According to r²SCAN, a random alloy of Sn0.929Si0.071O2 in P42/mnm has a cell volume per atom of 11.8 Å3/atom.